Q: What does r2SCAN meta-GGA give for defect chalcopyrite ZnGa2S4?
A: The optical dielectric constant calculated with r2SCAN is 5.57.

Q: What does r2SCAN meta-GGA give for tetragonal Rh5Pt3 (P4/mmm, tetragonal)?
A: The E_coh (SOC) is 5.24 eV/atom.

Task: estimate the r²SCANh result for monoclinic NiPS3 (C2/m, monoclinic).
Answer: E_f -0.53 eV/atom

Q: What does HSE06 hybrid DFT give for ZnIn2SnP4 (I-42m)?
A: The smallest HSE06 direct gap between the first and second conduction bands near the band edge (up to 5 eV) is 0.66 eV.

Task: estimate the r2SCAN meta-GGA result for hexagonal La3Mg3Pt2Au (P-62m, hexagonal).
Answer: absolute value of eQV_zz/h at the magnesium nucleus 2.74 MHz and Mg NQR frequency ν_NQR (highest line) 0.770 MHz

Q: What does r2SCAN meta-GGA give for Ni4Pt4Ga (I4/mmm)?
A: The net magnetization is 0.36 T and the DOS spin polarization at EF is -58 %.

Q: What does r2SCAN meta-GGA give for tetragonal Er2RuIn (P4/mmm, tetragonal)?
A: The per-atom electron population of the occupied In(5p) states is 2.2 and the centroid of the occupied In 5p PDOS (EF = 0) is -2.18 eV.

Q: What does PET-MAD-S 1.6 (machine-learned potential) give for hexagonal Mg7Ga (P-6m2, hexagonal)?
A: The E_f is -0.02 eV/atom.